* Cl$_6$RbSrU [P$\bar{3}$1c, No. 163]: r2SCAN+U volume of the conventional unit cell (18 atoms) 661.1 Å³